DFT results

According to DFT (r2SCAN), Ni1 Pd1 Ta1 Ti1 (P4mm) has an elastic stiffness C11 of 263 GPa, an elastic stiffness C12 of 163 GPa, an elastic stiffness C13 of 148 GPa, an elastic stiffness C33 of 266 GPa, an elastic stiffness C44 of 101 GPa and an elastic stiffness C66 of 103 GPa.
According to DFT (r2SCAN), BaLaCu2Ge2 (P-3m1) has an elastic stiffness C11 of 117 GPa, an elastic stiffness C12 of 48.2 GPa, an elastic stiffness C13 of 38.0 GPa, an elastic stiffness C33 of 97.6 GPa, an elastic stiffness C44 of 32.3 GPa and an elastic stiffness C14 of 1.6 GPa.
According to DFT (r2SCAN), Ca2LaGeN (P4/mmm) has an elastic stiffness C11 of 143 GPa, an elastic stiffness C12 of 29.5 GPa, an elastic stiffness C13 of 31.3 GPa, an elastic stiffness C33 of 157 GPa, an elastic stiffness C44 of 50.9 GPa and an elastic stiffness C66 of 57.1 GPa.
According to DFT (r2SCAN), Gd₂(C₂O₄)(HPO₃)₂·4H₂O (P1̄) has an elastic stiffness C11 of 113 GPa, an elastic stiffness C12 of 26.2 GPa, an elastic stiffness C13 of 26.6 GPa, an elastic stiffness C22 of 118 GPa, an elastic stiffness C23 of 30.1 GPa and an elastic stiffness C33 of 67.3 GPa.
At the DFT (r2SCAN) level, HfMnIr2 (P4/mmm) shows an elastic stiffness C11 of 308 GPa, an elastic stiffness C12 of 135 GPa, an elastic stiffness C13 of 195 GPa, an elastic stiffness C33 of 336 GPa, an elastic stiffness C44 of 127 GPa and an elastic stiffness C66 of 146 GPa.
According to DFT (r2SCAN), Cu4 Si4 Ti3 (Immm) has an elastic stiffness C44 of 71.7 GPa, an elastic stiffness C55 of 84.2 GPa and an elastic stiffness C66 of 115 GPa.
According to r2SCAN+rVV10, Al1 In1 Te3 (Cc) has an elastic stiffness C44 of 16.9 GPa, an elastic stiffness C55 of 11.3 GPa, an elastic stiffness C66 of 18.9 GPa, an elastic stiffness C15 of 5.2 GPa, an elastic stiffness C25 of -6.2 GPa and an elastic stiffness C35 of -4.3 GPa.
According to DFT (r2SCAN), Au1 V15 (Pmmm) has an elastic stiffness C11 of 288 GPa, an elastic stiffness C12 of 152 GPa, an elastic stiffness C13 of 144 GPa, an elastic stiffness C22 of 284 GPa, an elastic stiffness C23 of 146 GPa and an elastic stiffness C33 of 293 GPa.
At the DFT (r2SCAN) level, LaYRu2Zn (Imm2) shows an elastic stiffness C44 of 16.8 GPa, an elastic stiffness C55 of 32.1 GPa and an elastic stiffness C66 of 30.7 GPa.
At the DFT (r2SCAN) level, Al2 Cu1 Rh4 Sc1 (P4/mmm) shows an elastic stiffness C11 of 322 GPa, an elastic stiffness C12 of 121 GPa, an elastic stiffness C13 of 140 GPa, an elastic stiffness C33 of 306 GPa, an elastic stiffness C44 of 98.1 GPa and an elastic stiffness C66 of 78.5 GPa.
At the r2SCAN+rVV10 level, Au2 K2 S4 Sn1 (P1̄) shows an elastic stiffness C44 of 16.2 GPa, an elastic stiffness C55 of 6.8 GPa, an elastic stiffness C66 of 6.7 GPa, an elastic stiffness C14 of 3.0 GPa, an elastic stiffness C15 of 0.2 GPa and an elastic stiffness C16 of -2.3 GPa.
According to DFT (r2SCAN), Al3 C3 Ti4 V2 (C2/c) has an elastic stiffness C11 of 324 GPa, an elastic stiffness C12 of 63.0 GPa, an elastic stiffness C13 of 90.8 GPa, an elastic stiffness C22 of 323 GPa, an elastic stiffness C23 of 91.3 GPa and an elastic stiffness C33 of 291 GPa.
According to r2SCAN+rVV10, Ba1 C2 F2 O6 Pb2 (R3̄m) has an elastic stiffness C11 of 128 GPa, an elastic stiffness C12 of 66.3 GPa, an elastic stiffness C13 of 33.8 GPa, an elastic stiffness C33 of 64.8 GPa, an elastic stiffness C44 of 24.5 GPa and an elastic stiffness C14 of -3.3 GPa.
According to DFT (r2SCAN), Pt3 Rh2 (I4/mmm) has an elastic stiffness C11 of 413 GPa, an elastic stiffness C12 of 175 GPa, an elastic stiffness C13 of 207 GPa, an elastic stiffness C33 of 353 GPa, an elastic stiffness C44 of 121 GPa and an elastic stiffness C66 of 88.5 GPa.
At the DFT (r2SCAN) level, Au2 Ga2 Hf1 Sc1 (P6̄m2) shows an elastic stiffness C11 of 234 GPa, an elastic stiffness C12 of 105 GPa, an elastic stiffness C13 of 90.0 GPa, an elastic stiffness C33 of 142 GPa and an elastic stiffness C44 of 60.9 GPa.
At the r2SCAN+rVV10 level, Rb1 S2 Sb1 (P1̄) shows an elastic stiffness C24 of 0.1 GPa, an elastic stiffness C25 of -0.8 GPa, an elastic stiffness C26 of -0.2 GPa, an elastic stiffness C34 of -0.2 GPa, an elastic stiffness C35 of -7.7 GPa and an elastic stiffness C36 of -0.4 GPa.
At the DFT (r2SCAN) level, Ca3 Sn4 Y3 (Amm2) shows an elastic stiffness C11 of 77.8 GPa, an elastic stiffness C12 of 36.7 GPa, an elastic stiffness C13 of 30.3 GPa, an elastic stiffness C22 of 112 GPa, an elastic stiffness C23 of 20.0 GPa and an elastic stiffness C33 of 107 GPa.
At the DFT (r2SCAN) level, Gd2 Hf1 S5 (Pnma) shows an elastic stiffness C11 of 129 GPa, an elastic stiffness C12 of 69.3 GPa, an elastic stiffness C13 of 50.4 GPa, an elastic stiffness C22 of 173 GPa, an elastic stiffness C23 of 62.4 GPa and an elastic stiffness C33 of 147 GPa.
At the DFT (r2SCAN) level, O3 Rh1 Y1 (Cmcm) shows an elastic stiffness C11 of 431 GPa, an elastic stiffness C12 of 133 GPa, an elastic stiffness C13 of 111 GPa, an elastic stiffness C22 of 297 GPa, an elastic stiffness C23 of 173 GPa and an elastic stiffness C33 of 390 GPa.
According to DFT (r2SCAN), Cu1 La3 Zn2 (P4/mmm) has an elastic stiffness C11 of 76.4 GPa, an elastic stiffness C12 of 41.2 GPa, an elastic stiffness C13 of 38.6 GPa, an elastic stiffness C33 of 74.4 GPa, an elastic stiffness C44 of 28.6 GPa and an elastic stiffness C66 of 33.1 GPa.
At the r2SCAN+rVV10 level, Ba₂(C₂O₄)₂·7H₂O (C2/c) shows an elastic stiffness C11 of 63.4 GPa, an elastic stiffness C12 of 30.0 GPa, an elastic stiffness C13 of 42.3 GPa, an elastic stiffness C22 of 41.2 GPa, an elastic stiffness C23 of 32.3 GPa and an elastic stiffness C33 of 89.6 GPa.
At the r2SCAN+rVV10 and r2SCAN level, Be1 Te2 Zn1 (Cm) shows an elastic stiffness C44 of 38.1 GPa, an elastic stiffness C55 of 33.5 GPa, an elastic stiffness C66 of 25.7 GPa, an elastic stiffness C15 of 3.1 GPa, an elastic stiffness C25 of 7.4 GPa and an elastic stiffness C35 of -11.0 GPa.
According to r2SCAN+rVV10 and r2SCAN, Al1 Cu2 Ga1 Te4 (I4̄) has an elastic stiffness C16 of -0.1 GPa.
According to r2SCAN+rVV10, C₁₃H₂₀Br₂O₅ (P1) has an elastic stiffness C44 of 5.0 GPa, an elastic stiffness C55 of 4.3 GPa, an elastic stiffness C66 of 3.8 GPa, an elastic stiffness C14 of 0.4 GPa, an elastic stiffness C15 of 1.4 GPa and an elastic stiffness C16 of -0.5 GPa.
At the r2SCAN+rVV10 level, Au1 O2 Rb5 Te1 (P4/mmm) shows an elastic stiffness C11 of 44.3 GPa, an elastic stiffness C12 of 9.0 GPa, an elastic stiffness C13 of 14.1 GPa, an elastic stiffness C33 of 57.1 GPa, an elastic stiffness C44 of 7.4 GPa and an elastic stiffness C66 of 8.5 GPa.
At the DFT (r2SCAN) level, Al3 Hf2 Ni1 Pt2 Zr1 (Amm2) shows an elastic stiffness C44 of 84.5 GPa, an elastic stiffness C55 of 111 GPa and an elastic stiffness C66 of 107 GPa.
At the DFT (r2SCAN) level, NbNi2Rh (P4/mmm) shows an elastic stiffness C11 of 366 GPa, an elastic stiffness C12 of 201 GPa, an elastic stiffness C13 of 175 GPa, an elastic stiffness C33 of 350 GPa, an elastic stiffness C44 of 144 GPa and an elastic stiffness C66 of 139 GPa.
At the DFT (r2SCAN) level, LaHfIn6 (P4/mmm) shows an elastic stiffness C11 of 103 GPa, an elastic stiffness C12 of 48.7 GPa, an elastic stiffness C13 of 47.5 GPa, an elastic stiffness C33 of 104 GPa, an elastic stiffness C44 of 31.1 GPa and an elastic stiffness C66 of 26.7 GPa.
At the DFT (r2SCAN) level, O19 Sc2 Zr8 (P4̄m2) shows an elastic stiffness C11 of 366 GPa, an elastic stiffness C12 of 227 GPa, an elastic stiffness C13 of 87.4 GPa, an elastic stiffness C33 of 349 GPa, an elastic stiffness C44 of 43.0 GPa and an elastic stiffness C66 of 182 GPa.
According to DFT (r2SCAN), NaBa2ReO6 (Fm-3m) has an elastic stiffness C11 of 171 GPa, an elastic stiffness C12 of 55.3 GPa and an elastic stiffness C44 of 50.8 GPa.
At the DFT (r2SCAN) level, Ge1 Li1 Tb1 (P6̄2m) shows an elastic stiffness C11 of 113 GPa, an elastic stiffness C12 of 29.0 GPa, an elastic stiffness C13 of 38.6 GPa, an elastic stiffness C33 of 142 GPa and an elastic stiffness C44 of 64.7 GPa.
According to r2SCAN+rVV10, S1 Se1 Sn4 Te2 (P2/m) has an elastic stiffness C44 of 48.5 GPa, an elastic stiffness C55 of 49.6 GPa, an elastic stiffness C66 of 34.6 GPa, an elastic stiffness C15 of -22.9 GPa, an elastic stiffness C25 of 20.6 GPa and an elastic stiffness C35 of 0.4 GPa.